Cu1 Sr1 (R-3m) by vdW-DF-C09 => volume of the conventional unit cell (hexagonal axes) 347.7 Å³, number of atoms in the cell 12, volume per atom 28.98 Å³
Ca2 Ga1 Ge3 Pd4 (P-4m2) by r²SCAN => unit cell volume (Z = 1) 187.1 Å³